First-principles data

Calculations on Nb2Fe2SbAs (P-4m2) with GGA-PBEsol yield a cell volume V of 95.89 Å³ and a number of formula units Z of 1.
With r²SCAN, we obtain for corundum-type V$_2$O$_3$ a volume of the conventional unit cell (hexagonal axes, Z = 6) of 297.3 Å³.
Calculations on Ti2KF7 (P2/m, no. 10) with r²SCAN+U yield a conventional cell volume (10 atoms) of 133.2 Å³.
With r²SCAN, we obtain for Ti6TaMo2 (C2/m) a volume of the conventional unit cell (18 atoms) of 302.4 Å³ and a volume per atom of 16.80 Å³.
Calculations on LiAgCrO$_4$ (I$\bar{4}$, tetragonal) with mBEEF yield a unit cell volume (Z = 2) of 207.5 Å³.
Calculations on ErRhPb (P$\bar{6}$2m, hexagonal) with r²SCAN yield a unit cell volume of 191.4 Å³, a number of formula units Z of 3 and a volume per atom of 21.27 Å³.
With GGA-PBEsol, we obtain for CsK$_2$AsO$_4$ (I$\bar{4}$2m, tetragonal) a cell volume V (16 atoms) of 318.7 Å³.
With GGA-PBEsol, we obtain for PO$_2$ (Fm$\bar{3}$m, cubic) a volume of the conventional unit cell of 105.1 Å³ and a number of formula units Z of 4.
With AM05, we obtain for HfSiC$_2$ (Pmc2$_1$, orthorhombic) a unit cell volume (8 atoms) of 100.7 Å³.
Calculations on orthorhombic ZnGeN$_2$ with PET-OMat-S (machine-learned potential) yield a conventional cell volume of 187.9 Å³ and a number of formula units Z of 4.
Calculations on Ta$_4$Cr$_2$C$_3$ (P3m1, trigonal) with HSE yield a volume of the unit cell of 111.0 Å³ and a number of formula units Z of 1.
With HSE06+D3(BJ), we obtain for POFCl$_2$ (P2$_1$/c, monoclinic) a volume of the conventional unit cell (Z = 4) of 428.7 Å³.